compound	space group	functional	result
AlB2-type CaSi2	P6/mmm	vdW-DF	unit-cell volume 64.81 Å³; number of formula units Z 1; volume per atom 21.60 Å³
Ni2PtAl3	Cmmm, no. 65	r2SCAN+rVV10	volume of the conventional unit cell 151.3 Å³; number of atoms in the cell 12
BiCuCl2F2	C2/c, no. 15	DFT (r2SCAN)	cell volume V (Z = 4) 497.5 Å³
Ba2WO2N2	P2_1/c, no. 14	DFT (r2SCAN)	unit-cell volume 531.2 Å³; number of formula units Z 4
GeTe3S	Cm, no. 8	rev-vdW-DF2	unit cell volume 581.5 Å³; number of formula units Z 4; volume per atom 29.08 Å³
FeSb2 (iron diantimonide)	Pnnm, no. 58	DFT-PBE	volume of the unit cell 123.9 Å³; number of formula units Z 2
RuIr4Co3	P4/mmm	DFT-PBEsol	unit-cell volume 100.6 Å³; number of atoms in the cell 8
MgAg2GeS4	P-42m, no. 111	DFT-PBEsol	cell volume (8 atoms) 174.1 Å³
Ga4TaNb3O16	C2, no. 5	hybrid DFT (HSE06)	cell volume V 507.9 Å³; number of atoms in the cell 48; volume per atom 10.58 Å³
Na7Au3O2	I4/mmm, no. 139	r2SCAN+rVV10	unit cell volume (Z = 2) 476.6 Å³
Pt3AuZn4	P4/mmm, no. 123	DFT (r2SCAN)	conventional cell volume (Z = 1) 116.4 Å³
CoCuPd8	Cmmm, no. 65	hybrid DFT (HSE06)	unit-cell volume (Z = 2) 289.9 Å³
Ti7Ge	Pm-3, no. 200	r2SCAN+SOC	unit cell volume (Z = 1) 133.5 Å³
Cd4STe3	R3m	PET-OMat-S (machine-learned potential)	cell volume V (hexagonal axes) 807.9 Å³; number of formula units Z 3
YRuO4(O2)Cl	P-1, no. 2	r2SCAN+rVV10	unit cell volume (18 atoms) 294.7 Å³; volume per atom 16.37 Å³
ordered Ge0.25Si0.75	P-4m2, no. 115	DFT-PBEsol	cell volume 83.06 Å³; number of atoms in the cell 4
SrGe4	P21/m	r2SCAN+rVV10	volume of the unit cell 249.7 Å³; number of atoms in the cell 10
GeSe2 (germanium(IV) selenide)	P6_222, no. 180	DFT-PBE	unit cell volume (9 atoms) 325.4 Å³
Sr2NiAgP2	P-6m2, no. 187	DFT (r2SCAN)	unit cell volume (6 atoms) 130.4 Å³
ThNiSn	P63mc	DFT (r2SCAN)	volume of the conventional unit cell 561.4 Å³; number of formula units Z 8; volume per atom 23.39 Å³
PtPdSe4	P21/c	DFT-PBEsol	volume of the unit cell (Z = 2) 262.3 Å³; volume per atom 21.86 Å³
ZrTa3Si2C6	P3m1, no. 156	DFT-PBEsol	volume of the conventional unit cell (Z = 1) 157.0 Å³
MoPdSi2	P4/mmm, no. 123	PET-OMat-S (machine-learned potential)	volume of the conventional unit cell (4 atoms) 56.69 Å³
Cd2Hg2SeTe3	P3m1, no. 156	Stillinger-Weber (force field)	volume of the unit cell (8 atoms) 259.1 Å³
BaTe2 (barium ditelluride)	P6_3/mmc, no. 194	HSE06+D3	volume of the unit cell (6 atoms) 275.8 Å³
Rb2TiSiO5	Cm	DFT (r2SCAN)	volume of the unit cell 676.4 Å³; number of atoms in the cell 36
Sc2Pd3Sn3	P6_3/mcm, no. 193	DFT (r2SCAN)	cell volume (16 atoms) 328.0 Å³
WRu2Ga	P4/mmm, no. 123	vdW-DF-cx	cell volume V 56.60 Å³; number of atoms in the cell 4; volume per atom 14.15 Å³
Ga	Cmce	DFT-PBE	cell volume V (8 atoms) 164.3 Å³
SiO2 (silicon(IV) oxide)	Ima2, no. 46	DFT-PBEsol	volume of the unit cell (Z = 8) 436.9 Å³; volume per atom 18.20 Å³
AgCuAl2	P-3m1, no. 164	EAM (force field)	volume of the unit cell 73.02 Å³; number of formula units Z 1
ordered AlI0.5Br0.5	C2/m, no. 12	PET-OMAD-S+D3(BJ) (machine-learned potential)	conventional cell volume 528.1 Å³; number of atoms in the cell 16; volume per atom 33.01 Å³